Simulation summary

Task: estimate the r²SCAN result for Al1 F6 Pd1 Rb1 (Pnma) (absolute temperature 300 K).
Answer: phonon frequency at which cumulative κ_lat reaches 50% of the total 171 cm^-1 and phonon frequency at which cumulative κ_lat reaches 90% of the total 557 cm^-1

Q: What does HSE give for the Cu vacancy (VCu) in Cu1 Ge1 La3 Se7 (P63) (remark: further charges may be stable)?
A: The ε(+1/0) − Ev is 0.12 eV, the Ec − ε(+1/0) is 2.03 eV, the ε(0/-1) − Ev is 0.17 eV and the Ec − ε(0/-1) is 1.97 eV.

Q: What does r2SCAN with HSE06 band edges give for a vanadium-on-Sn substitution in O8 Sn3 Ti1 (Immm) (2b site (0, 0.5, 0.5))?
A: The number of unpaired electrons per defect of charge +1 is 0.00, the number of unpaired electrons per defect of charge 0 is 1 and the number of unpaired electrons per defect of charge -1 is 2.

Q: What does r²SCAN give for a (010)-oriented Pd2 V1 surface (Immm)?
A: The surface energy is 1.87 J m-2.